First-principles data

At the r2SCAN+rVV10 level, MgScHf [P4/nmm, tetragonal] shows a volume of the conventional unit cell (Z = 2) of 136.4 Å³.
According to r2SCAN meta-GGA, Ni12In10SnBi3 [R3m, rhombohedral] has a unit cell volume (hexagonal axes) of 1491 Å³ and a number of formula units Z of 3.
At the rev-vdW-DF2 level, TaNbC [P3m1, trigonal] shows a unit cell volume of 41.73 Å³, a number of formula units Z of 1 and a volume per atom of 13.91 Å³.
At the r2SCAN meta-GGA level, Na2PtCuAl4Ge2 [I4/mmm, tetragonal] shows a volume of the unit cell of 359.0 Å³, a number of atoms in the cell of 20 and a volume per atom of 17.95 Å³.
According to DFT (PBE), Sm2LuO4I [Cmcm, orthorhombic] has a unit cell volume (32 atoms) of 599.0 Å³.
At the rev-vdW-DF2 level, N [Immm, orthorhombic] (remark: doubtful: two programs disagree under rev-vdW-DF2) shows a unit cell volume of 87.31 Å³ and a number of atoms in the cell of 4.
At the r2SCAN meta-GGA level, Nb5RhIr4 [P4/mmm, tetragonal] shows a cell volume V of 158.0 Å³ and a number of formula units Z of 1.
At the rVV10 level, AuSe [C2/m, monoclinic] shows a unit cell volume (Z = 4) of 194.6 Å³.
According to SevenNet-l3i5 (machine-learned potential), V4CP2 [P-62m, hexagonal] has a cell volume (Z = 3) of 249.2 Å³ and a volume per atom of 11.87 Å³.
According to r2SCANh, RbMn4O8 [Cm, monoclinic] has a unit cell volume (Z = 2) of 282.1 Å³.
According to AM05, HfTiN2 [P-3m1, trigonal] has a unit cell volume of 82.63 Å³ and a number of formula units Z of 2.
At the HSE12s level, Ir3Ru [Pm-3m, cubic] shows a unit-cell volume (4 atoms) of 54.69 Å³ and a volume per atom of 13.67 Å³.
According to r2SCAN meta-GGA, Ti5Re2B6 [Cmmm, orthorhombic] has a unit cell volume of 274.6 Å³, a number of atoms in the cell of 26 and a volume per atom of 10.56 Å³.
According to r2SCAN+D3(BJ), Sr2SeI2 [C2/m] has a unit cell volume (Z = 2) of 388.6 Å³.
At the PET-MAD-S 1.6 (machine-learned potential) level, AlB2-type TiB2 shows a conventional cell volume of 25.61 Å³ and a number of atoms in the cell of 3.
At the HSEsol level, Sr8Sb3As [Amm2, orthorhombic] shows a volume of the unit cell of 847.4 Å³ and a number of formula units Z of 2.
According to DFT (PBEsol), Si2As2O [Cmc21, orthorhombic] has a cell volume of 394.3 Å³ and a number of formula units Z of 4.
According to r2SCAN meta-GGA, CsLaZnF6 [P312, trigonal] has a volume of the unit cell (9 atoms) of 194.7 Å³.
According to optB88-vdW, PtReTe4 [P2/m] has a unit-cell volume (6 atoms) of 162.5 Å³ and a volume per atom of 27.08 Å³.
At the r2SCAN meta-GGA level, CuZnSc2GaO6 [C2/m, monoclinic] shows a volume of the unit cell of 521.0 Å³ and a number of formula units Z of 4.
At the r2SCAN+U level, CuCrO4 [Cmcm, orthorhombic] shows a volume of the unit cell of 278.9 Å³ and a number of atoms in the cell of 24.
At the DFT (PBEsol) level, Fe4Co3 [I4/mmm, tetragonal] shows a unit-cell volume (Z = 2) of 153.7 Å³.
According to DFT (PBE), Zr3TiN2 [Amm2, orthorhombic] has a cell volume V of 183.1 Å³ and a number of atoms in the cell of 12.
According to r2SCAN meta-GGA, TiInC [Cmcm] has a unit cell volume of 185.4 Å³, a number of atoms in the cell of 12 and a volume per atom of 15.45 Å³.